First-principles data

[r²SCAN+rVV10] CrSb(10-10) on CaMg2N2(10-11): shortest interatomic distance across the interface = 2.20 Å, interface dipole barrier = 2.91 eV
[anisotropic Eliashberg theory in r²SCAN] Zr2TcRu in Fm-3m, cubic: Tc (anisotropic Eliashberg, r2SCAN, any SOC correction included) = 0.0 K
[r2SCAN] SrPdZn4 in Pmma, orthorhombic: CIE L* = 85, a* (CIELAB colour) = 3, b* value = 8, C*ab = 8
[r²SCAN+rVV10] KUTaS6 in P312, trigonal: shortest Ta–S bond length = 2.44 Å, shortest U–S bond length = 2.54 Å, shortest K–S bond length = 3.14 Å